DFT results

Sr6TeSe5 (space group C2/m)
functional: r2SCAN+rVV10
energy above hull: 13 meV/atom
cohesive energy: 4.62 eV/atom
density: 4.61 g/cm³
formation energy with spin-orbit coupling: -2.314 eV/atom

NiCr2GeO6 (space group R3)
functional: r2SCAN+U
energy above hull: 25 meV/atom
density: 5.68 g/cm³